When ScAgSi2 (P4/nmm) is calculated with r2SCAN, the incompressibility is 94 GPa. When Hg₂Tl₇ (C2/m, no. 12) is calculated with r2SCAN, the mass density is 11.56 g/cc, the decomposition energy (negative if stable) is 6 meV atom⁻¹, the E_coh is 1.72 eV per atom and the DOS(E_F) is 0.48 per eV per atom. We ran r2SCAN on MgPb₂ZnSe₄ (P4̄2m, no. 111) (remark: without LO-TO splitting) and found that its highest phonon wavenumber at q = 0 (without LO–TO splitting) is 248 cm-1. We ran r2SCAN+rVV10 on TiN(001) on a Sr₂TiO₄(001) (K2NiF4 type) substrate (remark: this method failed a lab check: a work of adhesion's change between two substrates) and found that its interface separation energy is 0.89 J/m², its W_adh (upper limit 2 × metal surface energy) is 0.89 J/m² and its Young's contact angle is 120 deg. We ran r2SCAN+rVV10 with HSE06 band edges on a RbLuS₂(0001)/KN₃(100) heterostructure and found that its valence band discontinuity ΔE_v (positive if higher in RbLuS₂) is 4.04 eV and its conduction band discontinuity ΔE_c (positive if higher in RbLuS₂) is 1.76 eV. When electrons in SrCaSn (Pnma) is calculated with r2SCAN + spin-orbit coupling (remark: The undoped crystal's own electrons and holes change the coefficient by 10 μV/K or more up to 10¹⁸ per cm³ at 600 K and up to 10¹⁹ at 900 K, and the second set's often at heavier doping and lower temperature too. Those values hang on the gap, and on giving electrons and holes the same relaxation time. r2SCAN usually makes a gap too narrow. HSE06 gives these bands a gap of 0.64 eV), the maximum PF/τ at 300 K is 8.5 ×10¹⁰ W/(m K² s), the maximum PF/τ at 600 K is 26 ×10¹⁰ W/(m K² s) and the maximum PF/τ at 900 K is 44 ×10¹⁰ W/(m K² s). We ran r2SCAN+rVV10 on Y₂GaTe (Cmcm, no. 63) and found that its density of states at the Fermi level is 0.59 per eV per atom. We ran r2SCAN+U on Mn(BF₄)F (C2/c, no. 15) (remark: without LO-TO splitting) and found that its highest phonon wavenumber at q = 0 (without LO–TO splitting) is 1089 cm-1. We ran r2SCAN on La₃Au₂Ge₄ (C2/m, no. 12) and found that its stiffness coefficient c46 is -6.5 GPa. We ran r2SCAN on the Ag₃SiTe₄(1 0 0) surface (I4̄2m, no. 121) (film thickness 6.2 Å) and found that its surface energy γ is 0.3 J/m². When La₂MoN₃ (Immm, no. 71) is calculated with r2SCAN, the average Bader volume of La is 19.2 Å^3, the average Bader volume of Mo is 15.3 Å^3 and the average Bader volume of N is 13.8 Å^3. When FeAuF₆ (R3̄, no. 148) is calculated with r2SCAN+U, the onset of opposite-spin states below the top of the valence band is 0.88 eV and the opposite-spin CBM relative to the overall CBM is 1.41 eV.